Calculated properties

Within rVV10, trigonal InAlB2P4 (P3m1, trigonal) is found to have an electronic density of states near the Fermi level (within about 0.2 eV) of 0.108 states/eV per atom. Ti on Al's site in DyAl3Cl12 (P3112) (site 6c at 0.03 0.44 0.27, in the growth that favours it most) was studied in r2SCAN+rVV10 with HSE06 band edges, where its formation energy E_f of the defect with charge +1 for a Fermi level at the top of the valence band equals -1.84 eV and its formation energy E_f of the defect with charge 0 for a Fermi level at the top of the valence band equals 0.67 eV.